When monoclinic BaO4Ru [P21/c, No. 14] is calculated with r2SCAN meta-GGA, the ratio of bulk to shear moduli (K/G) is 2.65, the longitudinal sound velocity vL is 3.88 km s⁻¹, the S-wave velocity VS is 1.95 km s⁻¹, the mean acoustic wave velocity is 2.18 km s⁻¹, the Debye characteristic temperature is 251 K and the minimum phonon thermal conductivity is 0.65 W m⁻¹ K⁻¹.